{"formula": "Na3MoO3F3", "sg": "R3", "xc": "r²SCAN", "Froehlich coupling parameter of the electron polaron": 7.32, "hole Fröhlich coupling constant": 15.4, "effective longitudinal optical phonon frequency [meV]": 52}
{"formula": "LaGaSi", "sg": "Pmma", "xc": "r²SCAN", "E_form [eV per atom]": -0.80}
{"formula": "HgGa2Se2", "sg": "R-3m", "case": "electrons", "xc": "r2SCAN with spin–orbit coupling", "peak thermoelectric power factor per relaxation time at room temperature [×10¹⁰ W/(m K² s)]": 12, "peak thermoelectric power factor per relaxation time at 600 K [×10¹⁰ W/(m K² s)]": 41, "peak thermoelectric power factor per relaxation time at 900 K [×10¹⁰ W/(m K² s)]": 80}
{"formula": "CoSi2(110) contact to CsF(110)", "xc": "r2SCAN+rVV10 with HSE06 band edges", "remark": "this method failed a lab check: a barrier's change between two metals on one substrate", "Schottky barrier Φn [eV]": 3.80, "Schottky barrier Φp [eV]": 3.55}
{"formula": "barium aluminosilicate", "sg": "P-3", "case": "electrons", "xc": "r2SCAN with spin–orbit coupling", "peak thermoelectric power factor per relaxation time at room temperature [×10¹⁰ W/(m K² s)]": 2.9, "peak thermoelectric power factor per relaxation time at 600 K [×10¹⁰ W/(m K² s)]": 8.1, "peak thermoelectric power factor per relaxation time at 900 K [×10¹⁰ W/(m K² s)]": 14}
{"formula": "trirutile Ta2VO6", "case": "neutral oxygen vacancy (Vac_O), 4f position, fractional coordinates 0.31, 0.31, 0, O-rich chemical potential", "xc": "r2SCAN+U", "total magnetic moment change ΔM [Bohr magnetons]": 0.0}
{"formula": "Ho6Mn23", "sg": "Fm-3m", "xc": "r²SCAN", "average Bader charge of Ho [e]": 1.25, "average Bader charge of Mn [e]": -0.32}
{"formula": "ZnSiSb2", "sg": "I-42d", "case": "silicon-on-zinc antisite (SiZn), at the defect's most favorable μ limit", "xc": "r2SCAN+rVV10 with HSE06 band edges", "remark": "further charges may be stable", "formation energy ΔEf with the Fermi level at the center of the bandgap [eV]": 2.15}
{"formula": "sodium ozonide", "sg": "Imm2", "case": "(110) face", "xc": "r²SCAN", "surface energy σ [J m⁻²]": 0.20}
{"formula": "La2Mg4IrPt", "sg": "Amm2", "xc": "r²SCAN", "K0 [GPa]": 64}
{"formula": "PdZn5", "sg": "P-62m", "xc": "r²SCAN", "K0 [GPa]": 118}
{"formula": "Ru2AgCu5", "sg": "P3m1", "case": "under uniaxial strain of -1.5% in the [0001] direction", "xc": "r²SCAN", "⟨ε⊥⟩ [%]": 0.375}